Computed values

1. Zr5Sn3Si in P63/mcm, (10-10) surface: RPBE adsorption energy of C by RPBE 1.89 eV
2. Ho3 Li4 Sn4 (011) surface in Immm: RPBE adsorption energy of C by RPBE 2.53 eV
3. In5 Sb3 Sn1 Te1 in P1: RPBE (remark: relaxed again to a volume 10% larger than its try's) adsorption energy of C by RPBE 4.43 eV
4. Co7 Ti1 (111) surface in Fm-3m: RPBE adsorption energy of C by RPBE 1.53 eV